| Formula | Space group | Method | Result |
|---|---|---|---|
| GaAlP2 | R3m | r2SCAN | lowest optical phonon at the zone centre (negative if imaginary) 96.94 cm⁻¹; mean lattice thermal conductivity at 300 K 54.69 W/(m K); lattice thermal conductivity across the c axis at 300 K 59.53 W/(m K); lattice thermal conductivity along the c axis at 300 K 44.99 W/(m K); mean lattice thermal conductivity at 300 K with a single isotope of each element 56.16 W/(m K) |
| tetragonal LiZn2GaS4 | I-42m | r2SCAN+D4 | lowest optical phonon at the zone centre (negative if imaginary) 102.3 cm⁻¹; mean electronic relative permittivity 5.038; long-wavelength refractive index (mean over directions) 2.244; birefringence (extraordinary less ordinary index) 0.026 |